* Dy6Cu16Al7 intermetallic in Fm-3m, No. 225: DFT (r2SCAN) energy above the convex hull 0.0 meV per atom, density of states at the Fermi level 0.43 per eV per atom, Sommerfeld constant without mass enhancement 29.6 mJ/(mol K²), mass density 7.90 g/cm^3, net magnetic moment excluding 4f moments 0.67 μB per formula unit
* Y2RhBi in P21/m: r2SCAN+rVV10 energy above the convex hull 86 meV per atom, cohesive energy (E_coh) 5.18 eV/atom, density of states at the Fermi level 0.20 per eV per atom, Sommerfeld constant without mass enhancement 1.84 mJ/(mol K²), mass density 8.08 g/cm^3, energy of formation including the spin-orbit interaction -0.899 eV/atom
* CaRh4B (calcium rhodium boride) in P6/mmm, No. 191: DFT (r2SCAN) energy above the convex hull 78 meV per atom, cohesive energy (E_coh) 5.38 eV/atom, density of states at the Fermi level 0.92 per eV per atom, Sommerfeld constant without mass enhancement 12.96 mJ/(mol K²), mass density 8.47 g/cm^3
* TiNbZn in Fmm2: DFT (r2SCAN) energy above the convex hull 62 meV per atom, cohesive energy (E_coh) 4.31 eV/atom, density of states at the Fermi level 0.57 per eV per atom, Sommerfeld constant without mass enhancement 4.02 mJ/(mol K²), mass density 6.95 g/cm^3
* BaRhPdSb2 (barium rhodium palladium antimonide) in P4/nmm, No. 129: DFT (r2SCAN) energy above the convex hull 1 meV per atom, cohesive energy (E_coh) 4.18 eV/atom, density of states at the Fermi level 0.52 per eV per atom, Sommerfeld constant without mass enhancement 6.10 mJ/(mol K²), mass density 8.24 g/cm^3, energy of formation including the spin-orbit interaction -0.838 eV/atom
* MgTi4Ni5 intermetallic in P4/mmm, No. 123: DFT (r2SCAN) energy above the convex hull 56 meV per atom, cohesive energy (E_coh) 4.69 eV/atom, density of states at the Fermi level 1.05 per eV per atom, Sommerfeld constant without mass enhancement 24.8 mJ/(mol K²), mass density 6.22 g/cm^3
* CaFeCoGe2 (calcium iron cobalt germanide) in I-4m2, No. 119: DFT (r2SCAN) energy above the convex hull 100 meV per atom, cohesive energy (E_coh) 4.17 eV/atom, density of states at the Fermi level 0.49 per eV per atom, Sommerfeld constant without mass enhancement 5.80 mJ/(mol K²), mass density 5.94 g/cm^3
* Ti5Ni4P4 in I4/m: DFT (r2SCAN) energy above the convex hull 3 meV per atom, cohesive energy (E_coh) 5.36 eV/atom, density of states at the Fermi level 0.74 per eV per atom, Sommerfeld constant without mass enhancement 22.8 mJ/(mol K²), mass density 6.01 g/cm^3
* HfZrCo2Ir2Zn2 in P-4m2, No. 115: DFT (r2SCAN) energy above the convex hull 104 meV per atom, cohesive energy (E_coh) 5.35 eV/atom, density of states at the Fermi level 0.34 per eV per atom, Sommerfeld constant without mass enhancement 6.40 mJ/(mol K²), mass density 12.64 g/cm^3, energy of formation including the spin-orbit interaction -0.505 eV/atom
* NiRh4Zn2Sn intermetallic in P4/mmm, No. 123: DFT (r2SCAN) energy above the convex hull 42 meV per atom, cohesive energy (E_coh) 4.44 eV/atom, density of states at the Fermi level 0.24 per eV per atom, Sommerfeld constant without mass enhancement 4.40 mJ/(mol K²), mass density 10.75 g/cm^3, energy of formation including the spin-orbit interaction -0.363 eV/atom
* Sc2ZrGa4 in Immm: DFT (r2SCAN) energy above the convex hull 44 meV per atom, cohesive energy (E_coh) 4.22 eV/atom, density of states at the Fermi level 0.51 per eV per atom, Sommerfeld constant without mass enhancement 8.40 mJ/(mol K²), mass density 5.77 g/cm^3
* FrCo5Se8 in C2/m: DFT (r2SCAN) energy above the convex hull 35 meV per atom, density of states at the Fermi level 0.08 per eV per atom, Sommerfeld constant without mass enhancement 2.8 mJ/(mol K²), mass density 6.97 g/cm^3, energy of formation including the spin-orbit interaction -0.424 eV/atom